First-principles data

Compound, Symmetry, System, Functional, Remark, Result
RbLiUSe3, Cmcm, -, r2SCAN+rVV10 shifted to the HSE06 gap, -, "computed E_onset − E_g 0.12 eV; photon energy at which the direct absorption coefficient reaches 10 μm⁻¹ 2.74 eV; linear absorption coefficient (direct transitions, 589 nm) 0.00 per μm; maximum theoretical PV efficiency for a 0.5-micrometer-thick absorber (direct absorption only) 9.2 %"
SrHgSn, P63mc, -2% uniaxial strain along [0001], HSE06, -, minimum optical phonon frequency ω_min at the Γ point (imaginary modes negative) 52.68 1/cm
SrVCoP2, I-4m2, -, r²SCAN, -, logarithmic volume derivative of the magnetic moment 1.39; bulk modulus B 79.5 GPa
"film of tetragonal Bi2OS2(001) on cubic CaS(100), coincidence cell 2", -, -, r2SCAN+rVV10, -, work of separation per unit area 0.380 J/m2; shortest distance across the interface 3.32 angstrom; interface dipole barrier 0.352 eV
Sr2IrZn3, Fmmm, -, r²SCAN, -, computed E_g 0.0 eV
MnPd3Cu2, P-3m1, -, r²SCAN, -, magnetisation μ_0M 0.67 T; spin polarization at the Fermi level -26 %
Cu2O3, Fdd2, (310) surface, r²SCAN, -, surface energy σ 1.0 J/m2
Ca4EuO(BO3)3, Cm, -, r2SCAN and HSE06, -, longitudinal e_max 1.05 C/m2; maximum longitudinal piezoelectric coefficient d_33* 9.7 pC/N; maximum shear piezoelectric coefficient d 18.4 pC/N; hydrostatic charge coefficient d_h (absolute value) 3.6 pC/N; maximum longitudinal g coefficient 87.3 mV m/N; square of the maximum thickness-mode electromechanical coupling factor 6.3 %
rocksaline MgMoN2, -, holes, r2SCAN with spin–orbit coupling, "The undoped crystal's own electrons and holes change the coefficient by 10 μV/K or more up to 10¹⁸ per cm³ at 900 K, and the second set's often at heavier doping and lower temperature too. Those values hang on the gap, and on giving electrons and holes the same relaxation time. r2SCAN usually makes a gap too narrow. HSE06 gives these bands a gap of 1.24 eV", thermoelectric power at 300 K and a carrier density of 1e+18 cm⁻³ 401 μV K⁻¹; thermoelectric power at 300 K and a carrier density of 1e+19 cm⁻³ 211 μV K⁻¹; thermoelectric power at 300 K and a carrier density of 1e+20 cm⁻³ 72 μV K⁻¹
RbKCdF4, I4mm, -, r²SCAN, -, K quadrupolar coupling constant C_Q (absolute value) 1.90 MHz; position of the highest-frequency peak in the potassium NQR spectrum 0.951 MHz; cadmium electric field gradient (V_zz) -2.79 ×10²¹ V/m²; electric field gradient asymmetry η at the cadmium nucleus 0.00
NaBaBSe3, C2/m, -, r2SCAN+rVV10, -, electron effective mass 1.20 m0
Sc2CoSn2, I41/amd, -, r²SCAN, -, Sc 3d PDOS per atom integrated over occupied states 2.0; occupied Sc 3d band center relative to the Fermi level -2.09 eV; Co 3d PDOS per atom integrated over occupied states 8.0; occupied Co 3d band center relative to the Fermi level -2.04 eV; Sn 5s PDOS per atom integrated over occupied states 1.4; occupied Sn 5s band center relative to the Fermi level -8.29 eV